formula; space group; method; result
tetragonal AlScLa₂O₆; P4/mmm; SevenNet-l3i5 (machine-learned potential); unit-cell volume (Z = 1) 123.0 Å³
C14 ScMn2; P63/mmc; PET-OMat-S (machine-learned potential); "cell volume 168.5 Å³; number of formula units Z 4"
CsRbTe; F-43m; r2SCAN meta-GGA; "unit cell volume 677.9 Å³; number of formula units Z 4"
CsAu3S2; C2; HSEsol; unit cell volume (24 atoms) 857.3 Å³
θ-Al2O3; C2/m; SevenNet-0 (machine-learned potential); unit cell volume (20 atoms) 192.9 Å³
tetragonal SrFCl; P4/nmm; DFT-LDA; "unit cell volume 110.4 Å³; number of atoms in the cell 6; volume per atom 18.39 Å³"
monoclinic Ag₂Pr₂O₅; C2/m; DFT (PBEsol); "volume of the conventional unit cell 245.9 Å³; number of formula units Z 2; volume per atom 13.66 Å³"
tetragonal In₂Te₃; I4₁md; PET-OMat-S (machine-learned potential); "volume of the unit cell 882.0 Å³; number of formula units Z 4"
tetragonal GaIn₂AlP₄; P4̄2m; PBEsol+D3(BJ); "unit cell volume 177.7 Å³; number of formula units Z 1; volume per atom 22.21 Å³"
trigonal SnGe₂; P3̄m1; DFT (PBEsol); "cell volume 159.7 Å³; number of atoms in the cell 6"
Pd2CuIn; P4/mmm; HSE06 hybrid DFT; unit cell volume (Z = 1) 61.68 Å³
tetragonal Al₂Te₃; I4₁md; r2SCAN meta-GGA; "volume of the unit cell 717.6 Å³; number of formula units Z 4; volume per atom 35.88 Å³"
tetragonal AlW₂Ti₃; P4/mmm; PET-OMat-S (machine-learned potential); "unit cell volume (6 atoms) 97.23 Å³; volume per atom 16.20 Å³"
orthorhombic FeCrScSi₂; Cmme; r2SCAN meta-GGA; "cell volume V 298.4 Å³; number of formula units Z 4; volume per atom 14.92 Å³"
hexagonal Al₂Rh₃La; P6/mmm; r2SCAN meta-GGA; volume of the unit cell (6 atoms) 104.6 Å³
SrCa3SiGeO8; C2; MACE-MPA-0 (machine-learned potential); "cell volume V 407.6 Å³; number of atoms in the cell 28"